According to DFT (r2SCAN), ZnAuCu2Sc4 (R-3m, rhombohedral) has an elastic constant (C11) of 164 GPa, an elastic constant (C12) of 67.6 GPa, an elastic constant (C13) of 58.3 GPa, an elastic constant (C33) of 169 GPa, an elastic constant (C44) of 40.1 GPa and an elastic constant (C14) of -14.6 GPa. According to DFT (r2SCAN), WTiCaO6 (P-31c, trigonal) has a nearest neighbours (W–O) of 1.92 Å, a nearest neighbours (Ti–O) of 1.96 Å and a nearest neighbours (Ca–O) of 2.39 Å. According to DFT (r2SCAN), ZnRh2Ge (Fm-3m, cubic) has a bulk modulus of 208 GPa. According to DFT (r2SCAN), WSrN3 (C2/m, monoclinic) has a bulk modulus of 103 GPa. According to r2SCAN and r2SCAN+rVV10, BiAuK2 (Cmcm, orthorhombic) has a static permittivity of 14.3. At the r2SCAN+rVV10 with HSE06 band edges level, Pt(001) on MgO(110) shows an electron barrier of 3.65 eV. According to DFT (PBEsol), Co3Ca2As4 (P4mm, tetragonal) has a density of states within about 0.2 eV of the Fermi level of 0.499 states/eV per atom, a spin polarisation near the Fermi level of 26.63 % and a largest spin moment on one atom of 0.424 μB. At the DFT-LDA level, a neutral Pb interstitial in Cs2PbSn2Te4 (C2/m) (27-atom cell, from the pure elements) (remark: doubtful: it includes the strain energy of another functional's geometry) shows a defect formation energy of 0.70 eV. At the DFT (r2SCAN) level, Ni5ScSb (P4/mmm, tetragonal) shows a states at the Fermi level of 0.18 per eV per atom. At the OFR2 level, bismuth replacing selenium (next to 3 Mo) in MoNbS3Se (Cm, monoclinic) (on 1 of 6 sublattice sites) (remark: doubtful: it includes the strain energy of another functional's geometry) shows a substitution energy of 1.92 eV. According to DFT (r2SCAN), AlInMgS4 (I-4, tetragonal) has a volume of 24.1 Å³ per atom. At the r2SCAN+D4 level, Ag7Pt5 (P-3m1, trigonal) shows a shear modulus of 57 GPa and a Young's modulus of 153 GPa. According to DFT (r2SCAN), chalcopyrite cadmium germanium diarsenide (I-42d, tetragonal) (elements: As and Ge) has an energy of the cheapest swap of As and Ge of 1.31 eV. According to DFT (r2SCAN), Sc8CO4N3 (R-3m) (remark: metallic, and in good metals electrons carry most of the heat) has a bulk over shear modulus of 1.36, a longitudinal sound speed of 9.37 km/s, a transverse sound speed of 5.71 km/s, a mean sound speed of 6.30 km/s, a Debye temperature of 835 K and a minimum lattice thermal conductivity of 2.3 W/(m K). At the hybrid DFT (HSE06) level, rubidium polyphosphate (Pnma, orthorhombic) shows a calculated least direct gap of 6.70 eV and a calculated band gap with spin-orbit coupling of 6.70 eV. At the r2SCAN+rVV10 level, Rb3Ag3P2 (R-3m) shows a rms displacement at 298 K (Rb, c) of 0.158 Å, a rms displacement at 298 K (Rb, perpendicular to c) of 0.168 Å, a rms displacement at 298 K (Ag, c) of 0.139 Å, a rms displacement at 298 K (Ag, perpendicular to c) of 0.134 Å, a rms displacement at 298 K (P, c) of 0.119 Å and a rms displacement at 298 K (P, perpendicular to c) of 0.137 Å.